Computed values

| Crystal | Space group | System | Theory | Result |
|---|---|---|---|---|
| Ag2PdF6 | P-31m | - | r2SCAN meta-GGA | ab-plane effective electron mass 2.1 m_e; electron m* (∥ c) 1.2 m_e |
| CuAsO3 | R-3 | - | r2SCAN meta-GGA | Cu 3d orbital occupancy per atom 9.7; centroid of the occupied Cu 3d PDOS (E_F = 0) -0.63 eV; As 4s orbital occupancy per atom 0.8; centroid of the occupied As 4s PDOS (E_F = 0) -12.20 eV; As 4p orbital occupancy per atom 1.2; centroid of the occupied As 4p PDOS (E_F = 0) -8.25 eV |
| Mg2ZnO3 | Cmc21 | F_O center, Wyckoff 4a (0, 0.33, 0.89), at the chemical potential limit that most favors the defect | r2SCAN with HSE06 band edges | formation energy for E_F in the middle of the band gap -0.22 eV |
| ScPSe2S2 | P-1 | for T = 300 K | r2SCAN+rVV10 | phonon frequency below which 50% of the heat is carried for a grain size of 100 nm 43 cm-1; phonon frequency below which 90% of the heat is carried for a grain size of 100 nm 123 cm-1 |
| ScCo2Sn | Fm-3m | - | DFT (PBEsol) | lowest ω_opt(Γ) (< 0 if imaginary) 186.1 cm-1 |
| CeAg2CuCl8 | P-1 | - | r2SCAN+rVV10 | conduction-band density-of-states effective mass 16 m_e; effective density of states for electrons at T = 300 K 1.6e+21 cm⁻³; E(next same-spin CB) − E(lowest CB) 0.00 eV; valence-band hole effective mass 2.4 m_e; effective hole mass for density of states calculations 5.5 m_e; effective DOS N_v (T = 300 K) 3.2e+20 cm⁻³ |
| RuRhNiAl3 | P4mm | - | DFT-LDA | DOS within ~0.2 eV of E_F 0.277 states/eV per atom |
| Sr2MnO3Cl | P4/nmm | - | r2SCAN+U | enthalpy of formation -2.74 eV per atom |
| SnGe2O6 | C2/c | - | r2SCAN meta-GGA | computed a_V (lowest direct gap) -4.61 eV; bulk modulus 76.9 GPa |
| Y6Mg5Ag | Cmmm | - | r2SCAN meta-GGA | silver electric field gradient (V_zz) 1.57 ×10²¹ V/m²; EFG asymmetry (Ag) 0.80 |
| titanium(III) nitride (TiN) | R3m | - | r2SCAN meta-GGA | density of states at the Fermi level 0.17 per eV per atom |
| YZnRhGe2 | I-4m2 | - | DFT-LDA | atomic volume 16.7 Å³/atom |